{"formula": "AuSn2Sb", "sg": "R3m", "xc": "MACE-MPA-0 (machine-learned potential)", "volume of the unit cell (hexagonal axes) [Å³]": 326.7, "number of formula units Z": 3, "volume per atom [Å³]": 27.23}
{"formula": "RbTaWO6", "sg": "Pnma", "xc": "r2SCAN", "volume of the conventional unit cell (Z = 4) [Å³]": 590.0, "volume per atom [Å³]": 16.39}
{"formula": "BiInNi2", "sg": "No. 31", "xc": "PBEsol", "unit cell volume (Z = 2) [Å³]": 135.5, "volume per atom [Å³]": 16.94}
{"formula": "S3SeW2", "sg": "No. 31", "xc": "GFN1-xTB (tight binding)", "remark": "doubtful: it relaxed to a cell whose proportions differ from the given one's by over 8%", "conventional cell volume (12 atoms) [Å³]": 209.1}
{"formula": "Ge2Li7", "sg": "No. 65", "xc": "PET-OMAD-S (machine-learned potential)", "volume of the unit cell (36 atoms) [Å³]": 531.0}
{"formula": "Ge2ScY2", "sg": "No. 127", "xc": "optB86b-vdW", "cell volume V [Å³]": 225.0, "number of atoms in the cell": 10}
{"formula": "SnSr2Te3", "sg": "No. 71", "xc": "PBEsol", "conventional cell volume [Å³]": 416.2, "number of atoms in the cell": 12, "volume per atom [Å³]": 34.68}
{"formula": "Zn2GeO4", "sg": "R-3", "xc": "vdW-DF3-opt2", "cell volume V (hexagonal axes) [Å³]": 1700, "number of atoms in the cell": 126}
{"formula": "Ce2Co15Al2", "sg": "R-3m", "xc": "r2SCAN", "unit cell volume (hexagonal axes) [Å³]": 741.0, "number of formula units Z": 3, "volume per atom [Å³]": 13.00}
{"formula": "YTaO4", "sg": "C2/m", "xc": "PBEsol", "volume of the unit cell [Å³]": 362.1, "number of formula units Z": 4, "volume per atom [Å³]": 15.09}
{"formula": "K2AgSbCl6", "sg": "Fm-3m", "xc": "PET-OMat-S (machine-learned potential)", "unit cell volume [Å³]": 1225, "number of atoms in the cell": 40}
{"formula": "Hf6CO", "sg": "P312", "xc": "PBE", "cell volume (Z = 1) [Å³]": 143.1}